{"compound": "Ba3Cr2O8", "space_group": "#166", "system": "gap: own, wavelength: 193, period: 100, width: 30, height: 150", "method": "Meep, on r2SCAN", "polarization extinction ratio (PER) of the wire grid at 193 nm [dB]": 28.9, "wire-grid transmission for the passed polarisation at 193 nm [%]": 31}
{"compound": "Hf2B2As", "space_group": "#166", "method": "Meep, on r2SCAN", "polarization extinction ratio (PER) of the wire grid at 193 nm [dB]": 25.7, "wire-grid transmission for the passed polarisation at 193 nm [%]": 31}